orthorhombic AlLi₆Sb₃ [Imm2]; r2SCAN+rVV10; ρ_calc: 3.50 g/cm3; E_coh per atom: 2.82 eV/atom
CoAl2F9 [P-3m1]; r2SCAN+U; ρ_calc: 3.18 g/cm3; E_compound − E_competing phases: 34 meV per atom
triclinic IO₃ (diiodine hexaoxide) [P1̄]; r2SCAN+rVV10; ρ_calc: 5.42 g/cm3; E_compound − E_competing phases: 112 meV per atom; E_coh per atom: 2.65 eV/atom
hexagonal BPt₂Sc [P6₂22]; GGA-PBE; ρ_calc: 12.10 g/cm3; E_compound − E_competing phases: -20 meV per atom; E_coh per atom: 6.29 eV/atom; density of states at the Fermi level: 0.18 per eV per atom
monoclinic Ir₃S₅Tl [C2/m]; r2SCAN+rVV10; ρ_calc: 9.12 g/cm3; E_compound − E_competing phases: 93 meV per atom; E_coh per atom: 4.91 eV/atom
tetragonal GaGe₃Si₆ [I4̄m2]; r²SCAN; ρ_calc: 3.58 g/cm3; E_compound − E_competing phases: 35 meV per atom; E_coh per atom: 4.21 eV/atom; density of states at the Fermi level: 0.11 per eV per atom
orthorhombic AsHfPd [Pnma]; r²SCAN; ρ_calc: 11.83 g/cm3; E_compound − E_competing phases: 89 meV per atom; E_coh per atom: 5.29 eV/atom; density of states at the Fermi level: 0.49 per eV per atom
PON [C2/m]; r2SCAN+rVV10; ρ_calc: 2.31 g/cm3; E_compound − E_competing phases: 48 meV per atom; E_coh per atom: 5.01 eV/atom
triclinic O₈V₇ [P1̄]; r2SCAN+U; ρ_calc: 5.21 g/cm3
orthorhombic LiMnO₂ (lithium manganese(III) oxide) [Pnma]; r2SCAN+U; ρ_calc: 4.28 g/cm3; E_compound − E_competing phases: 22 meV per atom [observed: LiMnO2 (orthorhombic, Pmmn): density 4.2 g/cm³]
BaCr2Te2 [I4/mmm]; r2SCAN+rVV10; ρ_calc: 6.00 g/cm3; E_compound − E_competing phases: 183 meV per atom; E_coh per atom: 3.77 eV/atom
hexagonal BaAl₂O₄ (barium monoaluminate) [P6₃22]; r²SCAN; ρ_calc: 4.07 g/cm3; E_coh per atom: 6.26 eV/atom [observed: BaAl2O4 (P63): density 3.99 g/cm³]
hexagonal PSn₃Zr₅ [P6₃/mcm]; DFT-LDA; ρ_calc: 7.76 g/cm3; density of states at the Fermi level: 0.43 per eV per atom
LiYSn [F-43m]; r²SCAN; ρ_calc: 4.15 g/cm3; E_compound − E_competing phases: 201 meV per atom; E_coh per atom: 3.55 eV/atom
brucite (magnesium dihydroxide); r2SCAN+rVV10; ρ_calc: 2.47 g/cm3; E_compound − E_competing phases: -21 meV per atom; E_coh per atom: 4.35 eV/atom [observed: density 2360 kg/m³ (brucite, 288 K), cohesive energy 2005.9 kJ/mol (298 K)]
cubic Cs₂PbSr [Fm3̄m]; r2SCAN+rVV10; ρ_calc: 4.70 g/cm3; E_compound − E_competing phases: 449 meV per atom; E_coh per atom: 1.57 eV/atom; density of states at the Fermi level: 0.57 per eV per atom
orthorhombic HoTe₃ (holmium tritelluride) [Cmcm]; r2SCAN+rVV10; ρ_calc: 7.63 g/cm3; E_compound − E_competing phases: -19 meV per atom; density of states at the Fermi level: 0.20 per eV per atom
tetragonal Co₄Rh [I4/m]; r²SCAN; ρ_calc: 9.66 g/cm3; E_compound − E_competing phases: 19 meV per atom; E_coh per atom: 4.86 eV/atom; density of states at the Fermi level: 0.75 per eV per atom
cubic Be₂Zr [Fd3̄m]; GGA-PBE; ρ_calc: 4.64 g/cm3; E_coh per atom: 4.64 eV/atom; density of states at the Fermi level: 0.80 per eV per atom [observed: Be2Zr (P6/mmm): density 4.429 g/cm³ (X-ray density)]
orthorhombic AsMn₄RbTe₃ [Amm2]; r2SCAN+rVV10; ρ_calc: 4.50 g/cm3; E_compound − E_competing phases: 34 meV per atom; E_coh per atom: 3.47 eV/atom
hexagonal MgTlY [P6₃mc]; r²SCAN; ρ_calc: 6.96 g/cm3; E_compound − E_competing phases: 50 meV per atom; E_coh per atom: 3.04 eV/atom; density of states at the Fermi level: 0.23 per eV per atom
ScPt2Sn [Fm-3m]; r²SCAN; ρ_calc: 12.98 g/cm3; E_compound − E_competing phases: 97 meV per atom; E_coh per atom: 5.59 eV/atom; density of states at the Fermi level: 0.47 per eV per atom
defect chalcopyrite ZnGa2Te4 [I-4]; GGA-PBE; ρ_calc: 5.370 g/cm3; mean nearest-neighbour distance: 2.676 Å; lattice constant a: 6.066 Å; c: 12.02 Å; average distance d_avg from Ga to the 4 nearest atoms: 2.675 Å [observed: density 5.67 g/cm³ (defect chalcopyrite, structure type marked uncertain), a = 5.937, c = 11.87 Å (defect chalcopyrite, 298 K, structure type marked uncertain)]
Rb2KFeF5 [Ima2]; r2SCAN+U; ρ_calc: 3.67 g/cm3; E_compound − E_competing phases: 24 meV per atom